First-principles data

[r2SCAN meta-GGA] Sc₆MnIr₅ [Cmmm]: N(EF) including spin-orbit coupling = 0.30 per eV per atom, cohesive energy per atom with spin-orbit coupling (SOC) = 5.87 eV per atom
[HSE06 hybrid DFT] alpha-AgGaO2 [R-3m], Bi substituting for Ag, 1 in 13 (remark: doubtful: two programs disagree under PBEsol): maximum local spin moment = 0.262 μB